First-principles data

| crystal | symmetry | case | theory | remark | result |
|---|---|---|---|---|---|
| Pd(001)/zircon-structured ZrSiO₄(100) interface | - | - | r2SCAN+rVV10 with HSE06 band edges | - | n-SBH 2.45 eV |
| HfTiCoNi | F-43m | - | r2SCAN | - | average volume per atom 15 Å³ per atom |
| ScSe2S | Cmcm | - | r2SCAN+rVV10 | - | interlayer sliding barrier 3.15 meV Å⁻²; sliding barrier ΔE_slide (larger value if there are two inequivalent gaps) 3.15 meV Å⁻² |
| lithium tellurate | #91 | - | HSE06 | - | theoretical smallest direct band-gap energy E_g,dir 4.43 eV; bandgap calculated with spin–orbit coupling (SOC) 4.43 eV; theoretical minimum direct band gap with spin-orbit coupling 4.43 eV |
| Ba₂NiZn₃Ge₄ | #115 | - | r2SCAN | - | interband ε_2 at 0.5 eV 81; interband ε_2 at 0.75 eV 51; interband ε_2 at 1 eV 27; interband ε_2 at 1.25 eV 17; interband ε_2 at 1.5 eV 12; interband ε_2 at 2 eV 14 |
| Fe3Ge | Fm-3m | - | PBEsol+DMFT | - | largest local d moment surviving at long times in the paramagnet 2.401 μ_B; largest instantaneous d-electron local moment 2.645 μ_B |
| Zr₄Pd₇Ga₆ | #229 | - | r2SCAN | - | EFG tensor eigenvalue V_zz for Zr 13.9 ×10²¹ V/m²; zirconium electric field gradient (EFG) asymmetry parameter 0.00; abs(C_Q) for Zr 59.3 MHz; highest nuclear quadrupole resonance frequency of zirconium 17.8 MHz; EFG tensor eigenvalue V_zz for Ga 2.21 ×10²¹ V/m²; gallium electric field gradient (EFG) asymmetry parameter 0.00 |
| Pd₂TeSeS₂ | #1 | (001)-plane biaxial strain: +1%, cell clamped out of plane | r2SCAN | - | average nearest-neighbor distance 2.342 Å; shortest Te–X distance (X in the first shell) 2.436 Å; maximum first-shell bond length around tellurium 2.595 Å |
| SrAg₅ | #191 | biaxially strained by +1.5% in the (112̄0) plane | LDA | - | electronic density of states near the Fermi level (within about 0.2 eV) 0.399 states/eV per atom |
| Pd₅Ge₂ | #15 | - | r2SCAN | - | G 24.2 GPa; modulus of elasticity 68.8 GPa; Poisson coefficient 0.42; density ρ 10.5 g/cm³; bulk modulus B 138 GPa; universal anisotropy 4.0 |
| Na₃Nd₂DySe₆ | #12 | - | r2SCAN+rVV10 | - | average volume per atom 26 Å³ per atom |
| L21 FeCo₂Ge | - | uniaxially strained by +1.6% along [111], zero transverse strain | r2SCAN | - | minimum optical phonon frequency ω_min at the Γ point (imaginary modes negative) 200.8 cm⁻¹ |
| C₃₀H₄₄S₄ | #2 | - | r2SCAN+rVV10 | - | E_hull 77 meV atom⁻¹; cohesive energy 4.55 eV/atom; density ρ 1.31 g/cm³ |
| Ag₂MgO₄ | #88 | electron transport | r2SCAN+SOC | The undoped crystal's own electrons and holes change the coefficient by 10 μV/K or more up to 10¹⁸ per cm³ at 900 K, and the second set's often at heavier doping and lower temperature too. Those values hang on the gap, and on giving electrons and holes the same relaxation time. r2SCAN usually makes a gap too narrow | Seebeck coefficient at 300 K and a carrier concentration of 1e+18 cm⁻³ -584 uV/K; Seebeck coefficient at 300 K and a carrier concentration of 1e+19 cm⁻³ -387 uV/K; Seebeck coefficient at 300 K and a carrier concentration of 1e+20 cm⁻³ -198 uV/K; Seebeck coefficient at 300 K and a carrier concentration of 1e+21 cm⁻³ -68 uV/K |
| Fm3̄m PbF₂(111)/F4̄3m CdS(111)B heterointerface, lattice match 3 | - | - | r2SCAN+rVV10 with HSE06 band edges | - | valence band offset (PbF₂ relative to CdS) -1.48 eV; conduction band offset (PbF₂ relative to CdS) 1.83 eV |
| NaBrF | #139 | - | PBEsol | - | formation enthalpy -1.8 eV/atom |